Calculated properties

Calculations on ordered Mg0.25Zn0.75Se in I-42m, #121 with DFT (r2SCAN) yield an isochoric specific heat at 298 K of 0.350 J/(g K).

Calculations on Rb2PtCl4 in P4/mmm, #123 with r²SCAN+rVV10 yield an energy of formation of -1.62 eV per atom.

Calculations on RaTiN2 in P4/nmm, #129 with r²SCAN+rVV10 yield a density of 7.52 g/cm³, an energy above competing phases of -100 meV/atom and a cohesive energy of 5.50 eV/atom.

With hybrid DFT (HSE06), we obtain for the (110) surface of VPd2Ag in P4/mmm, #123 (5.9 Å slab) a work function of 4.45 eV.

Calculations on NaLiHSiB3O8 in P2_1/c, #14 with r²SCAN+D4 yield an isotropic shear modulus of 38.3 GPa, an isotropic Young's modulus of 94.4 GPa, an isotropic Poisson's ratio of 0.234, an elastic constant C11 of 128 GPa, an elastic constant C12 of 29.5 GPa and an elastic constant C13 of 11.7 GPa.

Calculations on the 121Sb Mössbauer spectrum of Pd8Sn2Sb in C2/m, #12 with DFT (r2SCAN) yield an isomer shift against InSb (Sb) of 1.60 mm/s, a quadrupole coupling (Sb) of 4.16 mm/s, a field gradient Vzz (Sb) of -9.48 ×10²¹ V/m² and a field gradient's asymmetry (Sb) of 0.29.

Calculations on TbAs(100) (Fm-3m)/Al5C3N(0001) (P6_3/mmc) with r²SCAN+rVV10 (remark: this method failed a lab check: work of separation) yield a work of separation of 0.84 J/m².

With DFT (r2SCAN), we obtain for Sc4Np4O11 in Pm, #6 a hole mass (at 14° from [10−1]) of 0.55 m_e, a hole mass (at 12° from [101]) of 1.4 m_e and a hole mass (along b) of 2.7 m_e.